Computed values

DFT-PBE predicts that Al3PAsSb [P3m1] has a volume of the unit cell (Z = 1) of 148.2 Å³.

r2SCAN+rVV10 gives MgPbGeO$_{4}$ [Pmc2$_{1}$, orthorhombic] a volume of the unit cell (14 atoms) of 177.2 Å³.

DFT-r2SCAN gives tau-Ti$_{3}$Co$_{20}$B$_{6}$ a volume of the unit cell of 1144 Å³, a number of formula units Z of 4 and a volume per atom of 9.860 Å³.

DFT-r2SCAN gives HfGeN$_{2}$O [I4mm, tetragonal] a volume of the unit cell of 151.5 Å³, a number of formula units Z of 2 and a volume per atom of 15.15 Å³.

rev-vdW-DF2 gives Mn$_{2}$PBr [R3m, rhombohedral] a volume of the unit cell (hexagonal axes) of 232.4 Å³ and a number of formula units Z of 3.

DFT-PBEsol gives SrLaAuSTe$_{2}$ [Cmcm, orthorhombic] a volume of the unit cell (Z = 4) of 669.8 Å³.

DFT-PBE predicts that Heusler TiAlRu2 [Fm-3m] has a volume of the unit cell of 226.1 Å³ and a number of atoms in the cell of 16.

DFT (LDA) predicts that Ir$_{2}$SnPb$_{3}$ [Pn$\bar{3}$m, cubic] has a volume of the unit cell of 271.6 Å³ and a number of atoms in the cell of 12.

r2SCAN+rVV10 predicts that AgCd$_{2}$InSe$_{4}$ [I$\bar{4}$, tetragonal] has a volume of the unit cell (16 atoms) of 447.8 Å³.

r2SCAN+rVV10 predicts that Zr$_{3}$Se$_{4}$Te$_{2}$ [P$\bar{3}$m1, trigonal] has a volume of the unit cell of 246.7 Å³, a number of atoms in the cell of 9 and a volume per atom of 27.41 Å³.

rev-vdW-DF2 gives Cs$_{2}$RbIrO$_{6}$ [Fm$\bar{3}$m, cubic] a volume of the unit cell of 769.8 Å³ and a number of formula units Z of 4.

MS2 gives strontium boride [Pm$\bar{3}$m, cubic] a volume of the unit cell (Z = 1) of 72.95 Å³.

r2SCAN+rVV10 gives La$_{4}$PbSb$_{2}$ [I$\bar{4}$2d, tetragonal] a volume of the unit cell of 925.7 Å³ and a number of atoms in the cell of 28.

r2SCAN+rVV10 gives UV2O8 [C2/m] a volume of the unit cell of 1124 Å³ and a number of formula units Z of 8.

DFT-r2SCAN predicts that Zr$_{6}$AgBi$_{2}$ [P$\bar{6}$2m, hexagonal] has a volume of the unit cell (Z = 1) of 208.3 Å³ and a volume per atom of 23.14 Å³.

SevenNet-l3i5 (machine-learned potential) gives Sr2FeNbO6 [P4/mmm] a volume of the unit cell (10 atoms) of 131.9 Å³.

DFT-r2SCAN predicts that CaPtSi$_{2}$ [Cmcm, orthorhombic] has a volume of the unit cell (Z = 4) of 297.4 Å³.

DFT-r2SCAN gives BaRh$_{6}$Sb$_{4}$ [P$\bar{6}$m2, hexagonal] a volume of the unit cell of 207.4 Å³ and a number of atoms in the cell of 11.

rVV10 gives AuH$_{4}$CoO$_{4}$ [P$\bar{1}$, triclinic] a volume of the unit cell (10 atoms) of 99.81 Å³ and a volume per atom of 9.981 Å³.

DFT-r2SCAN gives La$_{2}$Cu$_{8}$Zn$_{9}$ [R$\bar{3}$m, rhombohedral] a volume of the unit cell (hexagonal axes) of 867.0 Å³, a number of atoms in the cell of 57 and a volume per atom of 15.21 Å³.

PET-OMAD-S (machine-learned potential) gives Hf3NbO8 [Pmm2] a volume of the unit cell (12 atoms) of 128.2 Å³ and a volume per atom of 10.68 Å³.

r2SCAN+D3(BJ) predicts that Pt$_{3}$PdSe$_{8}$ [C2/m, monoclinic] has a volume of the unit cell (Z = 2) of 537.7 Å³ and a volume per atom of 22.41 Å³.

rMS-RPBEl predicts that Zr$_{2}$CoZn [P4/mmm, tetragonal] (remark: not the ground state; doubtful) has a volume of the unit cell (4 atoms) of 68.68 Å³.

DFT-PBE gives potassium tetrafluoroargentate(II) [Cmmm, orthorhombic] a volume of the unit cell (14 atoms) of 276.4 Å³.